First-principles data

Ba2Pt2Au [Cmce] | r²SCAN | net moment: 0.00 μB/formula unit
Cu2Ti6O13 [C2/m] | r²SCAN | total magnetic moment: 0.00 μB per formula unit
WSeS [R3m] | r2SCAN+rVV10 | total spin moment: 0.00 μB/formula unit
Rb2Si2O5 [Ibam] | r²SCAN | magnetic moment: 0.00 μB/formula unit
calcium orthosilicate [Pna2_1] | r²SCAN | net magnetic moment: 0.00 μB per formula unit
La4PaCoRu [Cc] | r²SCAN | magnetic moment: 0.00 μB/formula unit
BaCaNi3Ge2 [Pmma] | r²SCAN | magnetic moment per formula unit: 0.00 μB
TiVGaGeC [Pnma] | r²SCAN | total spin moment: 0.00 μB/formula unit